r2SCAN+D3(BJ) run on Nb₂CSe₂ (space group R3̄m), +1% biaxial strain parallel to (0001) finished: ε_⊥ (normal to the (0001) plane) = -0.710 %
DFT-r2SCAN run on Cu₃Se₂ (space group R32), +3.6% biaxial strain parallel to (0001) finished: ε_⊥ (normal to the (0001) plane) = -3.836 %
DFT-r2SCAN run on Cr₂NbWN₄ (space group P3m1), +0.8% biaxial strain parallel to (0001) finished: ε_⊥ (normal to the (0001) plane) = -0.656 %
DFT-r2SCAN run on SnGe12Si3 (space group P3m1), -3% biaxial strain in the (0001) plane finished: ε_⊥ (normal to the (0001) plane) = 1.158 %
DFT-r2SCAN run on GaB₄P₅ (space group R3m), -1.5% biaxial strain parallel to (0001) finished: ε_⊥ (normal to the (0001) plane) = 0.541 %
DFT-r2SCAN run on CaZnSi (space group P63/mmc), -2.25% biaxial strain in the (0001) plane finished: ε_⊥ (normal to the (0001) plane) = 2.024 %